| compound | symmetry | case | functional | remark | result |
|---|---|---|---|---|---|
| Au2AmS4O16 | C2/m | - | DFT (r2SCAN) | - | unsigned on-site spin magnetic moment (Am, w/ SOC) 5.41 μ_B; total spin magnetic moment with spin-orbit coupling 6.83 μB per formula unit |
| a-AsSe (atomic ratio As:Se = 24:76) | - | - | r²SCAN+rVV10 | a learned potential made the glass; this method failed its lab check; its conductivities tend to be low | κAF(300 K) 0.142 W m⁻¹ K⁻¹; thermal diffusivity at room temperature 0.108 mm²/s |
| MgLa3O | Cmmm | - | r²SCAN+rVV10 | - | CIELAB lightness 84; redness (a*) -2; b* value 5; C* 5 |
| In2AsN | P4/mmm | at 6 GPa | DFT (r2SCAN) | - | lowest Γ-point phonon frequency excluding acoustic modes (imaginary reported as negative) -162.2 cm⁻¹ |
| K3BS3 | P21/c | - | r²SCAN+rVV10 | - | max. phonon frequency 843 cm⁻¹; highest LO phonon frequency at Γ 842 cm⁻¹; centroid of the phonon DOS 229 cm⁻¹; equivalent Debye temperature for the first phonon frequency moment 439 K; width of the largest phonon bandgap 282 cm⁻¹; zero-point vibrational energy 42.5 meV atom⁻¹ |
| BaAl2S4 | Cccm | - | r²SCAN+rVV10 shifted to the HSE06 gap | - | zero-frequency electronic refractive index 2.05; electronic contribution to the dielectric constant 4.21; refractive index at 589 nm 2.11; static electronic birefringence 0.038; Δn(589 nm) 0.041; Abbe number 28 |
| Ta2SnKO6 | Fm-3m | - | MS2 | - | volume per atom 13 Å³ per atom |
| C4H9NO2Se | P-1 | - | r²SCAN+D3(BJ) | doubtful | me* 2.08 m_0 |
| amorphous Zr2Al2O7 | - | interstitial Li | hybrid DFT (HSE06) | this method missed its lab check; a learned potential made the glass; only 2 of 6 sites gave a value | 1σ site-to-site variation in the vertical trap level above EV, charge state change 0 to +1 0.02 eV |
| Na2MgCdAs2 | P-4m2 | - | DFT (r2SCAN) | - | me* 0.09 m_0 |
| Zr4PrLa3O14 | R-3m | - | DFT (r2SCAN) | 4f levels left out | calculated Eg 4.5 eV |
| CoHoCsSe3 | Cmcm | - | r²SCAN+rVV10 | - | E_f -1.5 eV atom⁻¹ |